First-principles data

crystal	space group	method	result
Zr2O	Pnnm	N12	conventional cell volume (6 atoms) 93.06 Å³
ScTaGa	P4/nmm	r2SCAN meta-GGA	conventional cell volume (Z = 2) 116.1 Å³
InGaAl4Se6	Cm	r2SCAN+D3(BJ)	conventional cell volume 620.8 Å³; number of formula units Z 2
Ba2PtAgZn	P21/m	r2SCAN meta-GGA	conventional cell volume (10 atoms) 304.7 Å³; volume per atom 30.47 Å³